Computed values

* Pb3Sn2S3Se2 (space group R3m): r²SCAN (remark: doubtful: the gap is so narrow that the bands may be inverted) mean electron mass 0.11 m_e
* RhNbGe (space group F4̄3m): r²SCAN mean electron mass 0.25 m_e
* HfSn2S4Se2 (space group C2/m): r2SCAN+D3(BJ) mean electron mass 0.80 m_e
* Rb₅AsS₄F₂ (space group Amm2): r2SCAN+rVV10 mean electron mass 1.10 m_e